Simulation summary

[r²SCAN] Ca5Ag4Zn [P4/mmm, tetragonal]: reflectivity (450 nm) = 49 %, reflectivity (550 nm) = 62 %, reflectivity (633 nm) = 68 %, reflectivity (650 nm) = 68 %
[r²SCAN] Ta7V6 [R-3m, rhombohedral]: reflectivity (450 nm) = 61 %, reflectivity (550 nm) = 61 %, reflectivity (633 nm) = 60 %, reflectivity (650 nm) = 61 %
[r²SCAN] LaIr2Sn2 [P4/nmm, tetragonal]: reflectivity (450 nm) = 45 %, reflectivity (550 nm) = 48 %, reflectivity (633 nm) = 49 %, reflectivity (650 nm) = 49 %
[r²SCAN] Pd2AgSb2 [C2/m, monoclinic]: reflectivity (450 nm) = 57 %, reflectivity (550 nm) = 62 %, reflectivity (633 nm) = 68 %, reflectivity (650 nm) = 68 %
[r²SCAN] Er4Ni2InGe4 [C2/m, monoclinic]: reflectivity (450 nm) = 47 %, reflectivity (550 nm) = 51 %, reflectivity (633 nm) = 51 %, reflectivity (650 nm) = 51 %
[r²SCAN] Zr2Nb3Ru [P63/mmc, hexagonal]: reflectivity (450 nm) = 54 %, reflectivity (550 nm) = 60 %, reflectivity (633 nm) = 66 %, reflectivity (650 nm) = 66 %
[r²SCAN] BaMg2AgZn [I4mm, tetragonal]: reflectivity (450 nm) = 74 %, reflectivity (550 nm) = 69 %, reflectivity (633 nm) = 63 %, reflectivity (650 nm) = 65 %
[r²SCAN] Hf5N4 [R-3m, rhombohedral]: reflectivity (450 nm) = 60 %, reflectivity (550 nm) = 68 %, reflectivity (633 nm) = 73 %, reflectivity (650 nm) = 73 %
[r²SCAN] Ti4Ta2NbMo2 [P-1, triclinic]: reflectivity (450 nm) = 51 %, reflectivity (550 nm) = 51 %, reflectivity (633 nm) = 58 %, reflectivity (650 nm) = 60 %
[r²SCAN] LaMgPt [Pnma, orthorhombic]: reflectivity (450 nm) = 47 %, reflectivity (550 nm) = 55 %, reflectivity (633 nm) = 55 %, reflectivity (650 nm) = 55 %
[r²SCAN] DyCu2In [Fm-3m, cubic]: reflectivity (450 nm) = 42 %, reflectivity (550 nm) = 52 %, reflectivity (633 nm) = 47 %, reflectivity (650 nm) = 47 %
[r²SCAN] Ba2AuGeSi2 [Fmmm, orthorhombic]: reflectivity (450 nm) = 40 %, reflectivity (550 nm) = 42 %, reflectivity (633 nm) = 42 %, reflectivity (650 nm) = 42 %
[r²SCAN] ZrPt2Zn2 [P21/m]: reflectivity (450 nm) = 48 %, reflectivity (550 nm) = 47 %, reflectivity (633 nm) = 51 %, reflectivity (650 nm) = 51 %
[r2SCAN+U] quadruple perovskite BiCu3Cr4O12 [Im-3, cubic]: reflectivity (450 nm) = 27 %, reflectivity (550 nm) = 23 %, reflectivity (633 nm) = 20 %, reflectivity (650 nm) = 20 %
[r²SCAN] Ca2RuZnN [P4/mmm, tetragonal]: reflectivity (450 nm) = 62 %, reflectivity (550 nm) = 62 %, reflectivity (633 nm) = 59 %, reflectivity (650 nm) = 59 %
[r²SCAN] PtCuZn6 [R-3m, rhombohedral]: reflectivity (450 nm) = 59 %, reflectivity (550 nm) = 65 %, reflectivity (633 nm) = 63 %, reflectivity (650 nm) = 63 %
[r²SCAN] Y2Rh3Si [R-3m, rhombohedral]: reflectivity (450 nm) = 58 %, reflectivity (550 nm) = 57 %, reflectivity (633 nm) = 58 %, reflectivity (650 nm) = 59 %
[r²SCAN] YIrPdIn [F-43m]: reflectivity (450 nm) = 44 %, reflectivity (550 nm) = 42 %, reflectivity (633 nm) = 52 %, reflectivity (650 nm) = 55 %
[r²SCAN] LaIr [Pnma, orthorhombic]: reflectivity (450 nm) = 61 %, reflectivity (550 nm) = 61 %, reflectivity (633 nm) = 62 %, reflectivity (650 nm) = 62 %
[r²SCAN] Y4PtSn8 [Pmm2, orthorhombic]: reflectivity (450 nm) = 53 %, reflectivity (550 nm) = 55 %, reflectivity (633 nm) = 55 %, reflectivity (650 nm) = 54 %
[r²SCAN] HfNiRhIr [Pmmm]: reflectivity (450 nm) = 59 %, reflectivity (550 nm) = 50 %, reflectivity (633 nm) = 48 %, reflectivity (650 nm) = 47 %
[r²SCAN] Yb2PdGe6 [Amm2, orthorhombic]: reflectivity (450 nm) = 53 %, reflectivity (550 nm) = 59 %, reflectivity (633 nm) = 61 %, reflectivity (650 nm) = 62 %
[r²SCAN] BaPdAuSn2 [P4/nmm]: reflectivity (450 nm) = 44 %, reflectivity (550 nm) = 64 %, reflectivity (633 nm) = 66 %, reflectivity (650 nm) = 65 %
[r2SCAN+rVV10] Sr3Sc2HfAs6 [C2/m]: reflectivity (450 nm) = 31 %, reflectivity (550 nm) = 34 %, reflectivity (633 nm) = 35 %, reflectivity (650 nm) = 35 %